Zr5Sn3N(10-10) surface (P6_3/mcm, #193), Sn termination above Zr by r2SCAN -> Δz of surface Sn (positive away from the slab center) 0.04 Å
RbNpO3 (Pm-3m, #221) by r2SCAN -> calculated energy gap including spin-orbit interaction 0.00 eV
RbVBr3 (P6_3cm, #185), calculated at 300 K by r2SCAN+U+rVV10 -> a-axis lattice thermal conductivity 0.27 W m-1 K-1, b-direction phonon thermal conductivity kph 0.27 W m-1 K-1, κ_lat (c axis) 1.3 W m-1 K-1
Mn2GaPaO6 (R3) by r2SCAN, with HSE06's ε∞ -> highest zone-centre vibrational frequency including the LO shift 655 1/cm
Cs2SnBr2F4 (I4/mmm, #139) by r2SCAN+rVV10 -> E_form -2.49 eV per atom
Y2CuAg (Fm-3m, #225) by r2SCAN -> E_form -0.25 eV per atom
cubic Laves phase LaPt2 by r2SCAN -> N(EF) with SOC 0.34 per eV per atom, E_coh with spin-orbit coupling 5.85 eV per atom
PuP2H8Cl6 (Fm-3m) by r2SCAN+rVV10 -> phosphorus electric field gradient (Vzz) 0.00 ×10²¹ V/m², hydrogen electric field gradient (Vzz) 1.66 ×10²¹ V/m², asymmetry parameter η of the H EFG tensor 0.00, magnitude of e²qQ/h at the H site 0.115 MHz, highest ν_NQR(H) 0.086 MHz, chlorine electric field gradient (Vzz) 4.74 ×10²¹ V/m²
LuBiO4 (P2/c, #13) by r2SCAN -> average volume per atom 12.6 Å³ per atom
Pb3O4 (Pbam) by r2SCAN -> rate of change of the top mode's frequency with pressure 3.7 cm-1/GPa, mode Grüneisen parameter γ of the highest optical phonon 0.28, lowest mode gamma of vibrations at 50 cm-1 or higher -1.03, modulus of volume elasticity 39 GPa
Ca2MgRuO6 (C2/m, #12) by r2SCAN -> Ru magnetic moment 1.09 μ_B
Bi2(SeO3)3 (P2_1/c, #14) by r2SCAN -> elastic tensor component C46 3.6 GPa